Calculated properties

- Co3(C2O4)(SeO3)2 (C2/m), at 600 K: r²SCAN+U phonon frequency below which 50% of the heat is carried for a grain size of 100 nm 59 1/cm, phonon frequency below which 90% of the heat is carried for a grain size of 100 nm 181 1/cm
- Cr4V2O9 (P-3c1), at 600 K: r²SCAN+U phonon frequency below which 50% of the heat is carried for a grain size of 100 nm 125 1/cm, phonon frequency below which 90% of the heat is carried for a grain size of 100 nm 280 1/cm
- Na2S5 (Pnma), at 300 K: r2SCAN meta-GGA phonon frequency below which 50% of the heat is carried for a grain size of 100 nm 42 1/cm, phonon frequency below which 90% of the heat is carried for a grain size of 100 nm 95 1/cm
- BeCdTe2 (Pmc21), temp. 600 K: r²SCAN+rVV10 phonon frequency below which 50% of the heat is carried for a grain size of 100 nm 44 1/cm, phonon frequency below which 90% of the heat is carried for a grain size of 100 nm 109 1/cm
- Cu2MnCr3Se8 (R-3m), at 300 K: r2SCAN meta-GGA phonon frequency below which 50% of the heat is carried for a grain size of 100 nm 60 1/cm, phonon frequency below which 90% of the heat is carried for a grain size of 100 nm 130 1/cm
- CuMgLaP2 (P3m1), temp. 300 K: r2SCAN meta-GGA phonon frequency below which 50% of the heat is carried for a grain size of 100 nm 73 1/cm, phonon frequency below which 90% of the heat is carried for a grain size of 100 nm 238 1/cm
- monoclinic lanthanum oxyorthosilicate, temp. 300 K: r2SCAN meta-GGA phonon frequency below which 50% of the heat is carried for a grain size of 100 nm 54 1/cm, phonon frequency below which 90% of the heat is carried for a grain size of 100 nm 359 1/cm
- BiYO3 (C2/c), temp. 300 K: r2SCAN meta-GGA phonon frequency below which 50% of the heat is carried for a grain size of 100 nm 57 1/cm, phonon frequency below which 90% of the heat is carried for a grain size of 100 nm 225 1/cm